Simulation summary

We ran DFT-PBEsol on Co2HfSi2 [#139] (+0.75% (100) biaxial strain) and found that its lowest optical phonon at the zone centre (negative if imaginary) is 140.4 cm⁻¹. We ran DFT (r2SCAN) on CdBe3S2Te2 [#6] and found that its lowest optical phonon at the zone centre (negative if imaginary) is 58.74 cm⁻¹. When LaAuGa6 [P4/mmm] (+1% biaxial strain in the (100) plane) is calculated with PET-OMat-S (machine-learned potential), the lowest optical phonon at the zone centre (negative if imaginary) is 45.79 cm⁻¹. When PdNi2Ga [P4/mmm] (-1.6% biaxial strain in the (110) plane) is calculated with hybrid DFT (HSE06) (remark: doubtful: it relaxed to a cell whose proportions differ from the given one's by over 8%), the lowest optical phonon at the zone centre (negative if imaginary) is 118.6 cm⁻¹. We ran r2SCAN+D3(BJ)-ATM on Zn3MoO6 [R3] and found that its lowest optical phonon at the zone centre (negative if imaginary) is 66.68 cm⁻¹, its mean electronic relative permittivity is 5.599, its long-wavelength refractive index (mean over directions) is 2.366 and its birefringence (extraordinary less ordinary index) is -0.095. When FeP2 [#140] is calculated with HISS, the lowest optical phonon at the zone centre (negative if imaginary) is 136.9 cm⁻¹. We ran DFT (r2SCAN) on AgLi2PS4 [#121] (+2.25% [100]/[001] shear strain) and found that its lowest optical phonon at the zone centre (negative if imaginary) is 52.42 cm⁻¹. We ran DFT (r2SCAN) on FrAu2CuSe2 [C2/m] and found that its lowest optical phonon at the zone centre (negative if imaginary) is 34.92 cm⁻¹, its mean electronic relative permittivity is 5.318 and its long-wavelength refractive index (mean over directions) is 2.306. When Mg2HgZn3S6 [#156] is calculated with DFT (r2SCAN), the lowest optical phonon at the zone centre (negative if imaginary) is 24.35 cm⁻¹. When Ta2WTi [Fm-3m] (on the lattice of Ta2WCu) is calculated with DFT (r2SCAN), the lowest optical phonon at the zone centre (negative if imaginary) is 135.8 cm⁻¹. We ran DFT-PBEsol on CoPdSi4 [#166] and found that its lowest optical phonon at the zone centre (negative if imaginary) is 87.13 cm⁻¹, its resistivity from phonons at 300 K (in the basal plane) is 10.87 μΩ cm, its resistivity from phonons at 300 K (along c) is 15.72 μΩ cm, its electron-phonon coupling constant λ is 0.268 and its electrons' mean free path at 300 K is 15.40 nm. We ran r2SCAN+D3(BJ) on TiSnSe4 [P-3m1] and found that its lowest optical phonon at the zone centre (negative if imaginary) is 23.33 cm⁻¹. We ran DFT-PBEsol on MoSi2-type Au2Al [I4/mmm] (+0.5% biaxial strain in the (001) plane) and found that its lowest optical phonon at the zone centre (negative if imaginary) is 92.69 cm⁻¹. When TaVCu6Zn4 [#139] (+3.6% [110]/[001] shear strain) is calculated with DFT (r2SCAN), the lowest optical phonon at the zone centre (negative if imaginary) is 84.01 cm⁻¹. When Zn4InGaO7 [P63/mmc] (-1.2% biaxial strain in the (11-20) plane) is calculated with DFT (r2SCAN), the lowest optical phonon at the zone centre (negative if imaginary) is 24.81 cm⁻¹, the mean electronic relative permittivity is 4.130 and the long-wavelength refractive index (mean over directions) is 2.032. When NaLaTi2O6 [R3] is calculated with SevenNet-l3i5 (machine-learned potential), the lowest optical phonon at the zone centre (negative if imaginary) is 53.86 cm⁻¹.